First-principles data

| Crystal | Space group | Case | Functional | Remark | Result |
|---|---|---|---|---|---|
| K3UGe2O8 | P-3m1, trigonal | - | HSE06 | - | theoretical min. direct gap 3.85 eV |
| Cs2GdHoSe4 | P-3m1 | - | r2SCAN+rVV10 | 4f levels left out | convex hull distance ΔE_hull 1 meV per atom; D_calc 5.87 g/cm³; M_tot (excl. Ho 4f) 0.00 μB per formula unit |
| RbKCl2 | R-3m, rhombohedral | - | HSE06 | - | theoretical min. direct gap 6.45 eV; theoretical band gap with SOC 6.41 eV |
| Ca3NbN3 | Cmcm, orthorhombic | v_Ca^× center (4-fold site), 28-site supercell | r2SCAN | - | average nearest-neighbor outward relaxation at the defect site 0.201 Å; greatest distance moved by any host atom 0.352 Å |
| AgGaAl4 | Cmcm | - | optB86b-vdW | - | formation energy 0.01 eV per atom |
| CeSi5 | Immm, orthorhombic | - | r2SCAN | - | unscreened Drude plasma energy 5.18 eV; smallest principal Drude plasma energy ħω_p 3.89 eV; energy of the lowest-lying plasmon 16.46 eV; plasmonic figure of merit −ε′/ε″ at 633 nm 0.13; total solar absorptance of an opaque surface 35 %; fraction of daylight transmitted by a 10-nm-thick film 16 % |
| Cu2AuGeSe4 | I-42m, tetragonal | - | r2SCAN | - | interband imaginary permittivity ε″ at 0.5 eV 18; interband imaginary permittivity ε″ at 0.75 eV 11; interband imaginary permittivity ε″ at 1 eV 5.4; interband imaginary permittivity ε″ at 1.25 eV 3.4; interband imaginary permittivity ε″ at 1.5 eV 5.1; interband imaginary permittivity ε″ at 2 eV 5.6 |
| Rb3ZrTe3 | C2/m, monoclinic | - | r2SCAN+rVV10 | - | 5p orbital population per Te atom (occupied states) 4.9; centre of gravity of the occupied Te 5p states with respect to the top of the valence band -2.62 eV |
| CuFeF5 | P-1, triclinic | - | r2SCAN+U | - | 11 component of the elastic stiffness tensor in Voigt notation 183 GPa; 12 component of the elastic stiffness tensor in Voigt notation 14.8 GPa; 13 component of the elastic stiffness tensor in Voigt notation 25.3 GPa; 22 component of the elastic stiffness tensor in Voigt notation 45.2 GPa; 23 component of the elastic stiffness tensor in Voigt notation 34.4 GPa; 33 component of the elastic stiffness tensor in Voigt notation 100 GPa |
| Pb3ZnSTe3 | Amm2, orthorhombic | - | PBEsol0 | - | theoretical band gap 1.72 eV |
| Ba3La4O9 | R3, rhombohedral | - | r2SCAN | - | static dielectric constant κ 28.9 |
| junction between SiGe (Ge content 62.5%) and GeSn (Sn content 12.5%) on a (001) Ge substrate | - | - | HSE06 + SOC | - | hole barrier from Si0.375Ge0.625 into Ge0.875Sn0.125 -0.474 eV; theoretical band gap E_g of Si0.375Ge0.625 0.719 eV |
| CeYH4 | P4/mmm, tetragonal | - | r2SCAN | the magnetic order is undecided | largest atomic magnetic moment 0.94 μ_B; magnetization 0.18 T; Fermi-level spin polarization magnitude 31 % |
| NaPt2Se3 | P63mc, hexagonal | - | HSE06 | - | theoretical min. direct gap 1.70 eV; theoretical band gap with SOC 1.54 eV; theoretical SOC-corrected minimum direct gap 1.57 eV |
| Zn2(AsO4)(OH) | P-1, triclinic | - | r2SCAN | - | average phonon frequency of the Zn atoms 173 1/cm; average phonon frequency of the H atoms 1695 1/cm; average phonon frequency of the As atoms 331 1/cm; average phonon frequency of the O atoms 462 1/cm |
| In2Ga3As3S3 | Pmm2, orthorhombic | calculated at 600 K | r2SCAN+rVV10 | - | median group velocity of heat-carrying phonons along the direction of highest thermal conductivity 1.6 km s⁻¹; median relaxation time of heat-carrying phonons along the highest-κ direction 6.4 ps |